Computed values

RuSb (No. 62)
functional: DFT-r2SCAN
conventional cell volume (Z = 4): 148.0 Å³

CdCN2 (No. 166)
functional: MACE-MPA-0 (machine-learned potential)
volume of the unit cell (hexagonal axes, 12 atoms): 106.0 Å³

B2 CoFe (Pm-3m)
functional: DFT-PBE
cell volume V (2 atoms): 23.02 Å³

BaCoPtO4 (No. 59)
functional: r2SCAN+U
unit-cell volume: 407.1 Å³
number of atoms in the cell: 28

YZn3Ga4 (P4/mmm)
functional: r2SCAN+SOC
unit cell volume: 143.0 Å³
number of formula units Z: 1

SrRhGe3 (No. 107)
functional: DFT-r2SCAN
volume of the conventional unit cell: 201.1 Å³
number of atoms in the cell: 10

VNi14In (No. 123)
functional: DFT-r2SCAN
volume of the conventional unit cell: 178.7 Å³
number of atoms in the cell: 16

Ti6Bi2N (P-3m1)
functional: DFT-PBEsol
unit cell volume: 147.0 Å³
number of atoms in the cell: 9
volume per atom: 16.33 Å³

HfWCN (No. 31)
functional: DFT (LDA)
unit cell volume (8 atoms): 86.72 Å³

CdGaSbTe (No. 160)
functional: optB88-vdW
unit cell volume (hexagonal axes, Z = 3): 399.6 Å³

C22H19NOSe (No. 1)
functional: HSE06+D3(BJ)
unit-cell volume (Z = 1): 443.5 Å³

Li2TaNbN4 (No. 12)
functional: MACE-MPA-0 (machine-learned potential)
volume of the unit cell: 170.5 Å³
number of atoms in the cell: 16

NiHgF3 (No. 221)
functional: DFT-PBEsol
cell volume V: 64.04 Å³
number of atoms in the cell: 5

zinc-blende GaSb (F-43m)
functional: DFT-PBEsol
unit cell volume: 228.4 Å³
number of atoms in the cell: 8

SrMg5 (F-43m)
functional: PET-OMAD-S (machine-learned potential)
cell volume: 639.1 Å³
number of atoms in the cell: 24

SnSrHf2O6 (No. 123)
functional: MACE-MPA-0 (machine-learned potential)
volume of the unit cell: 142.0 Å³
number of atoms in the cell: 10
volume per atom: 14.20 Å³

Ta2S4I (No. 164)
functional: r2SCAN+rVV10
cell volume V: 154.8 Å³
number of atoms in the cell: 7
volume per atom: 22.12 Å³

Sr2PbS3 (No. 164)
functional: DFT-r2SCAN
cell volume (Z = 1): 164.2 Å³

NiTcO3 (No. 163)
functional: r2SCAN+U
unit cell volume: 206.4 Å³
number of atoms in the cell: 20

ScZrCoZn (No. 99)
functional: MACE-MPA-0 (machine-learned potential)
cell volume (Z = 1): 68.76 Å³
volume per atom: 17.19 Å³

TiVMoC2 (No. 160)
functional: PET-OMat-S (machine-learned potential)
volume of the unit cell (hexagonal axes, Z = 3): 168.3 Å³

spinel CdCr2Se4
functional: vdW-DF-cx
unit cell volume (Z = 8): 1235 Å³
volume per atom: 22.06 Å³

Sc3MnPd12 (No. 123)
functional: DFT-r2SCAN
volume of the conventional unit cell (16 atoms): 247.8 Å³
volume per atom: 15.49 Å³

LuBi(BO3)2 (P21/m)
functional: DFT-r2SCAN
unit cell volume: 231.2 Å³
number of formula units Z: 2

LaPdInGa2 (Imm2)
functional: BEEF-vdW
conventional cell volume: 225.2 Å³
number of formula units Z: 2

NaZn4AsTe3 (P63mc)
functional: DFT-r2SCAN
cell volume: 461.3 Å³
number of atoms in the cell: 18

ZrRuN2 (No. 166)
functional: DFT-PBEsol
volume of the conventional unit cell (hexagonal axes): 124.2 Å³
number of formula units Z: 3

Na3Ce3PaS8 (R-3m)
functional: r2SCAN+rVV10
volume of the conventional unit cell (hexagonal axes, 45 atoms): 1166 Å³

SrCuPF (P4/nmm)
functional: DFT-PBEsol
conventional cell volume (8 atoms): 133.2 Å³
volume per atom: 16.65 Å³

delta-WN (P-6m2)
functional: PET-OMat-S (machine-learned potential)
unit cell volume: 20.73 Å³
number of formula units Z: 1
volume per atom: 10.36 Å³

Al5GaTe6 (Cm)
functional: r2SCAN+rVV10
unit cell volume (Z = 2): 748.7 Å³

Gd4Cr4SiO20 (No. 141)
functional: DFT-r2SCAN
cell volume: 1598 Å³
number of atoms in the cell: 116
volume per atom: 13.78 Å³